DFT results

Crystal, Symmetry, Method, Result, experiment
CsTl₂MgCl₅, Immm, r2SCAN+rVV10, energy above the ground-state hull 32 meV per atom; atomisation energy per atom 3.35 eV atom⁻¹; density ρ 4.56 g/cm³; formation energy per atom including spin-orbit coupling -1.774 eV atom⁻¹, -
C₇H₅N₄Tl, C2/c, r2SCAN+rVV10, energy above the ground-state hull 243 meV per atom; atomisation energy per atom 5.05 eV atom⁻¹; density ρ 3.05 g/cm³; formation energy per atom including spin-orbit coupling 0.092 eV atom⁻¹, -
NiSe₄S₂Br₂, P-1, r2SCAN+rVV10, energy above the ground-state hull 95 meV per atom; atomisation energy per atom 2.90 eV atom⁻¹; density ρ 4.44 g/cm³, -
Bi₅O₇F, P-1, r2SCAN+rVV10, energy above the ground-state hull 47 meV per atom; atomisation energy per atom 4.03 eV atom⁻¹; density ρ 8.84 g/cm³; formation energy per atom including spin-orbit coupling -1.288 eV atom⁻¹, -
KPbCl₃, Cmcm, r2SCAN+rVV10, energy above the ground-state hull 26 meV per atom; atomisation energy per atom 3.38 eV atom⁻¹; density ρ 3.96 g/cm³; formation energy per atom including spin-orbit coupling -1.721 eV atom⁻¹, -
Na6BaBr8, Fm-3m, r2SCAN+rVV10, energy above the ground-state hull 66 meV per atom; atomisation energy per atom 3.28 eV atom⁻¹; density ρ 3.52 g/cm³, -
NaGeSbO₅, C2/c, r2SCAN, energy above the ground-state hull 0.0 meV per atom; atomisation energy per atom 4.53 eV atom⁻¹; density ρ 5.00 g/cm³; formation energy per atom including spin-orbit coupling -1.812 eV atom⁻¹, -
BaCu₂GeSe₄, I222, r2SCAN+rVV10, energy above the ground-state hull 51 meV per atom; atomisation energy per atom 3.97 eV atom⁻¹; density ρ 5.35 g/cm³, "BaCu2GeSe4 (trigonal, P31): density = 5.451 g/cm³ (from X-ray cell)"
K₂PtI₂Br₄, I4/mmm, r2SCAN+rVV10, energy above the ground-state hull 21 meV per atom; atomisation energy per atom 2.91 eV atom⁻¹; density ρ 4.79 g/cm³; formation energy per atom including spin-orbit coupling -1.033 eV atom⁻¹, -
Cu₂(OH)₃Cl, P2₁/m, r2SCAN+U+rVV10, energy above the ground-state hull 6 meV per atom; density ρ 3.70 g/cm³, "density = 3.598 g/cm³ (botallackite, from X-ray cell)"
C₂₄H₂₆N₄O₁₄, P-1, r2SCAN+rVV10, energy above the ground-state hull 277 meV per atom; atomisation energy per atom 4.88 eV atom⁻¹; density ρ 1.57 g/cm³, -
LuAc₂SbO₇, Imma, r2SCAN, energy above the ground-state hull 0.0 meV per atom; atomisation energy per atom 6.23 eV atom⁻¹; density ρ 8.56 g/cm³; formation energy per atom including spin-orbit coupling -3.151 eV atom⁻¹, -
K₂Ta₂O₃F₆, Pnma, r2SCAN, energy above the ground-state hull 0.0 meV per atom; atomisation energy per atom 5.78 eV atom⁻¹; density ρ 4.87 g/cm³; formation energy per atom including spin-orbit coupling -3.366 eV atom⁻¹, density = 4.79 g/cm³
CsHgSiTe3, C2/m, r2SCAN+rVV10, energy above the ground-state hull 45 meV per atom; atomisation energy per atom 2.79 eV atom⁻¹; density ρ 5.57 g/cm³; formation energy per atom including spin-orbit coupling -0.486 eV atom⁻¹, -
Co2In2O7, I41/amd, r2SCAN+U, energy above the ground-state hull 73 meV per atom; density ρ 6.84 g/cm³, -
KSbO(OH)₄, P-1, r2SCAN, energy above the ground-state hull 0.0 meV per atom; atomisation energy per atom 3.85 eV atom⁻¹; density ρ 3.46 g/cm³; formation energy per atom including spin-orbit coupling -1.394 eV atom⁻¹, -
Cs₂Ca₂US₆, C2/m, r2SCAN+rVV10, energy above the ground-state hull 35 meV per atom; atomisation energy per atom 4.61 eV atom⁻¹; density ρ 3.79 g/cm³; formation energy per atom including spin-orbit coupling -1.862 eV atom⁻¹, -
Mg3CdSe4, P-43m, r2SCAN+rVV10, energy above the ground-state hull 19 meV per atom; atomisation energy per atom 3.47 eV atom⁻¹; density ρ 3.91 g/cm³, -
ReP₃, Pnma, r2SCAN, energy above the ground-state hull 13 meV per atom; atomisation energy per atom 4.84 eV atom⁻¹; density ρ 7.47 g/cm³; formation energy per atom including spin-orbit coupling -0.389 eV atom⁻¹, ReP3 (phase not stated): density = 7.3 g/cm³ (pycnometer)
RbBiCdSe₃, P2₁/m, r2SCAN+rVV10, energy above the ground-state hull 21 meV per atom; atomisation energy per atom 2.97 eV atom⁻¹; density ρ 5.57 g/cm³; formation energy per atom including spin-orbit coupling -0.784 eV atom⁻¹, -
Li₂Pd(SO₄)₂, P-1, r2SCAN, energy above the ground-state hull 0.0 meV per atom; atomisation energy per atom 4.36 eV atom⁻¹; density ρ 3.52 g/cm³, -
NaHI₂O₆, C2/c, r2SCAN, energy above the ground-state hull 74 meV per atom; atomisation energy per atom 2.94 eV atom⁻¹; density ρ 3.81 g/cm³; formation energy per atom including spin-orbit coupling -0.635 eV atom⁻¹, -
Cs₄P₂Se₆·4H₂O, Pnnm, r2SCAN, energy above the ground-state hull 0.0 meV per atom; atomisation energy per atom 3.31 eV atom⁻¹; density ρ 3.74 g/cm³, -
C₁₁H₁₅N₅OS₂, P-1, r2SCAN+rVV10, energy above the ground-state hull 244 meV per atom; atomisation energy per atom 4.56 eV atom⁻¹; density ρ 1.47 g/cm³, -
CsMgScTe3, Cmcm, r2SCAN+rVV10, energy above the ground-state hull 18 meV per atom; atomisation energy per atom 3.73 eV atom⁻¹; density ρ 4.63 g/cm³; formation energy per atom including spin-orbit coupling -1.333 eV atom⁻¹, -
Ca₂FeTaO₆, P2₁/m, r2SCAN+U, energy above the ground-state hull 16 meV per atom; density ρ 5.84 g/cm³; formation energy per atom including spin-orbit coupling -3.004 eV atom⁻¹, -
Cs2CdV2O6Cl2, Cm, r2SCAN, energy above the ground-state hull 0.0 meV per atom; atomisation energy per atom 4.73 eV atom⁻¹; density ρ 3.90 g/cm³, -
Ba₂CdBiSb, Cmc2₁, r2SCAN+rVV10, energy above the ground-state hull 0.0 meV per atom; atomisation energy per atom 3.24 eV atom⁻¹; density ρ 6.18 g/cm³; formation energy per atom including spin-orbit coupling -1.010 eV atom⁻¹, -
C₁₂H₁₈Br₂N₂O₂, P-1, r2SCAN+rVV10, energy above the ground-state hull 173 meV per atom; atomisation energy per atom 4.50 eV atom⁻¹; density ρ 1.74 g/cm³, -
Cs₂PtH₄F₁₀, P2₁/c, r2SCAN, energy above the ground-state hull 0.0 meV per atom; atomisation energy per atom 3.55 eV atom⁻¹; density ρ 4.26 g/cm³; formation energy per atom including spin-orbit coupling -2.073 eV atom⁻¹, -
epsilon-VO(PO4), Cc, r2SCAN, energy above the ground-state hull 0.0 meV per atom; atomisation energy per atom 5.61 eV atom⁻¹; density ρ 3.29 g/cm³, -
Fr₂LiCrF₆, P-3m1, r2SCAN+U, energy above the ground-state hull 0.0 meV per atom; density ρ 5.74 g/cm³; formation energy per atom including spin-orbit coupling -3.109 eV atom⁻¹, -